First-principles data

At the a learned potential, harmonic, at constant volume, without any electrons' part, on a structure that the potential relaxed and DFT didn't level, NY5 in R-3m shows a constant-volume heat capacity C_V at 298 K (MLIP, harmonic approximation) of 139.8 J/(mol K).

At the PET-OMat, harmonic, at constant volume, on a structure that the potential relaxed and DFT didn't level, La2TeO6 in P212121 shows a constant-volume heat capacity C_V at 298 K (MLIP, harmonic approximation) of 179.1 J/(mol K).

At the a learned potential, harmonic, at constant volume, without any electrons' part, on a structure that the potential relaxed and DFT didn't level, CaSO4 in P21/c shows a constant-volume heat capacity C_V at 298 K (MLIP, harmonic approximation) of 97.2 J/(mol K). When CaSO4 (anhydrite, Cmcm) is measured, the heat capacity is 97.65 J/(mol K) (298 K).

According to PET-MAD, harmonic, at constant volume, on a structure that the potential relaxed and DFT didn't, As5La3Mo in P21/c has a constant-volume heat capacity C_V at 298 K (MLIP, harmonic approximation) of 215.1 J/(mol K).

At the PET-OMat, harmonic, at constant volume, on a structure that the potential relaxed and DFT didn't level, Cu4(SO4)Te in P1 shows a constant-volume heat capacity C_V at 298 K (MLIP, harmonic approximation) of 199 J/(mol K).

At the a learned potential, harmonic, at constant volume, without any electrons' part, on a structure that the potential relaxed and DFT didn't level, RuZr3 in P4/mmm shows a constant-volume heat capacity C_V at 298 K (MLIP, harmonic approximation) of 95.2 J/(mol K).

According to a learned potential, harmonic, at constant volume, without any electrons' part, on a structure that the potential relaxed and DFT didn't, Sb2SrZn2 in P-3m1 has a constant-volume heat capacity C_V at 298 K (MLIP, harmonic approximation) of 121.0 J/(mol K).